Simulation summary

Calculations on Ga<sub>4</sub>Te<sub>2</sub>SeS [P3m1, trigonal] with PBE+D3(BJ) yield a unit cell volume of 211.5 Å³ and a number of formula units Z of 1.
With DFT (PBEsol), we obtain for PbTi<sub>3</sub>O<sub>8</sub> [Cmmm, orthorhombic] a unit cell volume (24 atoms) of 269.1 Å³.